Q: What does r2SCAN give for Th2Zn2In in Cmmm?
A: The DOS at the Fermi level (SOC included) is 0.65 per eV per atom.

Task: estimate the r²SCAN + spin-orbit coupling result for K2Mo3O10 in C2/c.
Answer: VB spin splitting 0.00 meV, k-linear spin-splitting coefficient of the valence band 0.00 eV Å, CB spin splitting 0.00 meV and conduction-band spin-splitting constant α 0.00 eV Å

Task: estimate the HSE06 result for ScGaNb2O8 in Cm.
Answer: calculated electronic band gap 4.89 eV

Task: estimate the r²SCAN+U result for NdNiB5O10 in P21/c (remark: 4f levels left out; 4f moments left out).
Answer: first-order pressure coefficient of the electronic gap 14.4 meV/GPa, calculated hydrostatic deformation potential of the gap (dE_g/dlnV) -2.36 eV, calculated dE_g^dir/d ln V -3.52 eV, d ln μ/d ln V of the magnetic moment μ -0.02 and K 163 GPa

Q: What does HSE06 give for substitutional Na on the Zn site neighboring substitutional Na on the Zn site in wurtzite ZnO (remark: shallow levels aren't counted)?
A: The highest charge state in which the defect is stable is -1 e and the most negative stable charge state is -2 e.

Q: What does PBEsol give for TiNb4 in I4/m (external pressure of 6 GPa)?
A: The mean density of states in a window of roughly ±0.2 eV centred on E_F is 1.527 states/eV per atom.

Q: What does r²SCAN + spin-orbit coupling give for Ta2Fe7 in Fmmm?
A: The spin magnetization μ₀M is 1.52 T.

Q: What does r²SCAN+U give for ZnCr2TiO6 in R3?
A: The formation energy is -2.50 eV/atom.

Task: estimate the r2SCAN result for the LaRh (0 0 1) surface in Cmcm (LaRh-terminated, with LaRh beneath).
Answer: E_surf 1.15 J/m^2

Task: estimate the HSE06 result for inverse spinel MgIn2S4 in Imma.
Answer: calculated electronic band gap 2.00 eV

Task: estimate the r²SCAN+rVV10 result for Hg2SeS in P3m1.
Answer: formation energy -0.20 eV/atom

Q: What does r2SCAN give for ZrMn3Pt12 in P4/mmm?
A: The electronic DOS at the Fermi energy is 0.68 per eV per atom.

Task: estimate the r2SCAN result for Ag4AsSe3 in Cc.
Answer: resistivity–mean free path product along the worst axis 206 ×10⁻¹⁶ Ω m²

Q: What does HSE06 + spin-orbit coupling give for the SiSn (Sn fraction 0.125)/SiGe (Ge fraction 0.5) interface, coherently strained to (110)-oriented Si0.5Ge0.5?
A: The CBM of the second layer relative to the first layer is 0.238 eV, the VBM of the first layer relative to the second layer is -0.018 eV, the calculated band gap of the first layer is 0.771 eV and the calculated band gap of the second layer is 0.991 eV.

Q: What does r2SCAN give for Li2SrSnTe4 in I-42m?
A: The hole effective mass m_h* harmonically averaged over directions is 0.506 mₑ and the maximum phonon frequency at Γ (simulation cell) is 301.9 cm⁻¹.

Q: What does r2SCAN give for PdCuAg in I4mm?
A: The nearest-neighbour Pd–Cu distance is 2.57 angstrom and the nearest-neighbour Cu–Ag distance is 2.66 angstrom.

Q: What does LAK give for Sc2Ge2O7 in C2/m (with the lattice vectors of Sc2Si2O7)?
A: The calculated electronic band gap is 5.39 eV.

Q: What does PBEsol give for In4Ga3P3As4 in R3m ([0001] axis strained by +3%, remaining dimensions unchanged)?
A: The lowest q = 0 optical phonon frequency ν_opt (minus sign if imaginary) is 29.42 cm⁻¹.

Task: estimate the r²SCAN and r²SCAN+rVV10 result for SrB2Se6 in Cmc21.
Answer: static relative permittivity 8.8

Task: estimate the r2SCAN result for Ta2Si3As in P21/m.
Answer: B_0 178 GPa

Q: What does r2SCAN give for La2CuGe3 in Pmm2?
A: The nearest-neighbour Cu–Ge distance is 2.37 angstrom, the smallest germanium–germanium separation d_min is 2.49 angstrom, the nearest-neighbour La–Ge distance is 3.20 angstrom and the nearest-neighbour La–Cu distance is 3.24 angstrom.

Task: estimate the r2SCAN result for Cr2BeB2 in P4/mbm.
Answer: bare Drude plasma energy 2.73 eV, lowest bare plasma energy over all polarisations 2.59 eV, total solar absorptance of an opaque surface 48 %, daylight transmission at 10 nm thickness 16 %, bandwidth of hyperbolic dispersion 0.00 eV and average interband dielectric loss factor ε″ over the 800–2500 nm band 19

Task: estimate the r2SCAN result for K2Pb(BO3)2 in R-3m.
Answer: effective mass of electrons 0.38 mₑ

Task: estimate the r2SCAN result for Co8Ir in I4/mmm.
Answer: B_0 213 GPa

Q: What does r²SCAN + spin-orbit coupling give for CaMnN3 in Cmcm?
A: The anisotropy constant K is 0.26 MJ/m³ and the MCA energy is 0.10 meV per magnetic atom.

Task: estimate the RPA@r²SCAN result for zinc-blende CoN.
Answer: formation energy 0.35 eV/atom

Q: What does r2SCAN give for MgVPd6 in P4/mmm (remark: metallic, and in good metals electrons carry most of the heat)?
A: The ratio of bulk modulus to shear modulus is 2.57, the longitudinal speed of sound is 4.94 km s⁻¹, the transverse elastic wave velocity v_t is 2.50 km s⁻¹, the Debye-averaged speed of sound is 2.80 km s⁻¹, the θ_Debye is 340 K and the lower limit of lattice thermal conductivity is 0.92 W m⁻¹ K⁻¹.

Q: What does r²SCAN+U give for Mn(SO4)F in P-1?
A: The volume is 12.2 A^3/atom.

Q: What does r²SCAN with HSE06 band edges give for substitutional B on the Si site in MgAl2SiN4 in I-42m (remark: further charges may be stable)?
A: The zero-phonon line (ZPL) for electron capture at q = 0 is 2.75 eV, the relaxation energy E_rel (electron capture, initial charge 0) is 0.87 eV, the average phonon energy for electron capture in charge state 0 is 87 meV, the S (Huang–Rhys, lower bound) for e⁻ capture at q = 0 is 10.0, the classical activation energy for non-radiative electron capture by a centre of charge 0 is 1.01 eV and the PL peak position for radiative electron capture by the 0 charge state is 1.88 eV.

Task: estimate the r2SCAN result for HgCdO2 in C2/m.
Answer: C46 2.8 GPa

Q: What does r2SCAN give for AuIr5S8 in F-43m?
A: The net spin moment μ_S from a spin-orbit calculation is 1.73 μB per formula unit.

Task: estimate the r²SCAN + spin-orbit coupling result for Cu2CdSnSe3S in Cm (remark: The undoped crystal's own electrons and holes change the coefficient by 10 μV/K or more up to 10¹⁹ per cm³ at 300 K, up to 10²⁰ at 600 K and up to 10²⁰ at 900 K, and the second set's often at heavier doping and lower temperature too. Those values, of which some even have their sign reversed, hang on the gap, and on giving electrons and holes the same relaxation time. r2SCAN usually makes a gap too narrow. HSE06 gives these bands a gap of 0.71 eV).
Answer: 300 K thermoelectric power (TEP) without doping -100 uV/K, 600 K thermoelectric power (TEP) without doping -67 uV/K and 900 K thermoelectric power (TEP) without doping -55 uV/K